Simulation summary

r2SCAN+rVV10 gives I4/mcm Nb5Si3(110) on P6422 TaSi2(10-11) a work of separation of 4.22 J/m², a shortest distance across of 2.42 Å and a contact potential of -0.960 eV.
DFT-r2SCAN gives NiPtZn2 in P4/mmm a quadrupole coupling size (Zn) of 8.88 MHz and a highest NQR line (Zn) of 2.50 MHz.
MGGAC predicts that Cs3SO4Cl in P-43m has a mean electron mass of 0.54 m_e.
DFT-r2SCAN predicts that MgRuBi in P4/nmm has a wavelength (dip in reflectance) of 430 nm and a reflectance (dip in reflectance) of 36 %.